First-principles data

Within r²SCAN, MnMo₆Se₈ Chevrel phase is found to have a density of states at the Fermi energy of 0.39 per eV per atom.
Within r²SCAN+U, MgCoRuO6 (space group P-31c) is found to have a d ln M/d ln V of -0.59 and a bulk modulus of 132 GPa.
Within DD-RSH-CAM, a vacancy on the P sublattice in AsK₂Mg₂P (space group #99) is found to have a (2+/3+) charge transition level above the VBM of 0.10 eV, a (2+/3+) charge transition level below the CBM of 2.59 eV, a (+/2+) charge transition level above the VBM of 0.76 eV, a (+/2+) charge transition level below the CBM of 1.93 eV, a (0/+) charge transition level above the VBM of 2.26 eV and a (0/+) charge transition level below the CBM of 0.43 eV.
Rh₅SnTi₂ (space group #55) was studied in r²SCAN, where its ħω_p equals 2.76 eV, its v_F,rms equals 3.38 ×10⁵ m/s, its ρ_0λ product equals 22.6 ×10⁻¹⁶ Ω m², its smallest principal plasma frequency equals 1.92 eV, its largest principal plasma frequency equals 3.38 eV and its product of resistivity and electron mean free path along the most favourable axis equals 15.1 ×10⁻¹⁶ Ω m².